Computed values

We ran LDA on Sn4Si3C (P3m1) and found that its lowest q = 0 optical phonon frequency ν_opt (minus sign if imaginary) is 46.07 1/cm.

We ran r2SCAN with spin–orbit coupling on BaSe2 (C2/m) and found that its valence-band spin-splitting energy is 0.00 meV, its valence-band linear Rashba/Dresselhaus spin-splitting coefficient is 0.00 eV Å, its conduction-band spin splitting Δ_c is 0.00 meV and its spin-splitting parameter α of the conduction band is 0.00 eV Å.

We ran r2SCAN on RhScBa3O6 (R-3c) and found that its Ba root mean square displacement (1D RMSD) at 298 K is 0.078 Å, its Sc root mean square displacement (1D RMSD) at 298 K is 0.066 Å, its Rh root mean square displacement (1D RMSD) at 298 K is 0.059 Å and its O root mean square displacement (1D RMSD) at 298 K is 0.083 Å.

We ran r2SCAN on a neutral Hf vacancy (next to 5 Ge, 6 Hf and 4 Ti) in Hf5Ti5Ge6 (Amm2) (32-atom cell, from the pure elements) and found that its ΔE_f is 3.08 eV.

When MnSO4·H2O (C2/c) is calculated with r2SCAN+U, the ratio of bulk modulus to shear modulus is 2.23, the longitudinal sound velocity is 5.10 km/s, the transverse sound velocity is 2.70 km/s, the mean sound velocity v_m is 3.02 km/s, the θ_Debye is 407 K and the minimum phonon thermal conductivity is 1.2 W/m·K.

We ran SevenNet-l3i5+D3(BJ) (machine-learned potential) on CdSr4S5 (I4/mmm) and found that its cell volume per atom is 25.6 Å³/atom.

We ran r2SCAN+rVV10 on PbK8Te6 (I-42m) and found that its centroid of the occupied Te 5s PDOS (E_F = 0) is -9.98 eV, its per-atom electron population of the occupied Te(5p) states is 5.0 and its centroid of the occupied Te 5p PDOS (E_F = 0) is -1.42 eV.

We ran r2SCAN+rVV10 on Pd(111) on LiTaO3(10−10) (lithium niobate structure) (remark: this method failed a lab check: a work of adhesion's change between two substrates) and found that its work of separation W_sep is 1.06 J/m2, its metal–substrate work of adhesion W_a (not exceeding 2σ_metal) is 1.06 J/m2 and its wetting angle is 116 deg.

We ran r2SCAN on Ru4NiP3 (P63mc) and found that its rigidity modulus is 93.9 GPa, its Young modulus is 249 GPa, its Poisson's ratio is 0.33, its calculated density is 8.66 g/cm^3, its bulk modulus B is 241 GPa and its universal elastic anisotropy (A_U) is 0.45.

When K2MnW3O12 (R-3m) is calculated with r2SCAN+U shifted to the HSE06 gap, the n(0) is 2.21, the high-frequency dielectric constant is 4.90, the index of refraction at 589 nm is 2.34, the birefringence Δn at long wavelengths is 0.143, the birefringence at a wavelength of 589 nm is 0.172 and the V_d is 12.

We ran r2SCAN on Ga2AgCa2 (C2/m) and found that its bare Drude plasma energy is 3.08 eV, its minimum unscreened plasma energy over polarizations is 2.38 eV, its lowest plasmon energy is 11.99 eV, its localised surface plasmon Q factor (−ε_1/ε_2) for 633 nm light is 0.49, its solar absorptance of an opaque sample is 39 % and its light transmittance τ_v of a 10 nm layer is 31 %.

When the (101) surface of LaY4Al5 (P4/mmm) (10.6 Å film) is calculated with PET-OMat-S (machine-learned potential), the surface energy σ is 1.11 J/m2.